Computed values

* orthorhombic ZnIn2S4 (space group #63): GGA-PBE cell volume (Z = 4) 586.0 Å³